First-principles data

When BiMnF6 in P21/c is calculated with r2SCAN+U+rVV10 (remark: the magnetic order is undecided), the total spin moment per formula unit is 0.00 μB.

We ran r2SCAN meta-GGA on GaCu₄Ho₂Si₃ in P4mm, tetragonal (remark: 4f moments left out) and found that its total magnetic moment per formula unit is 0.00 μB.

We ran HSE06 hybrid DFT on BiCaNa₂H in P4/mmm, tetragonal and found that its total magnetic moment is 0.00 μB/formula unit.

We ran r2SCAN+rVV10 on NbFeTe₃ in P2₁/m, monoclinic and found that its magnetic moment is 0.00 μB/formula unit.

We ran r2SCAN meta-GGA on Ti₄NiN₃ in P6₃/mmc, hexagonal (remark: the magnetic order is undecided) and found that its magnetic moment is 0.2 μB per formula unit.

When LuBr₂F in P6₃/mmc, hexagonal is calculated with r2SCAN+rVV10, the magnetic moment is 0.00 μB per formula unit.

When SbCoO₃ in Pnma, orthorhombic is calculated with PBE+U, the magnetic moment per formula unit is 0.00 μB.

When Ru₃MnNb₂ in P4/mmm, tetragonal is calculated with mBEEF (remark: not the ground state), the magnetic moment is 4.39 μB per formula unit.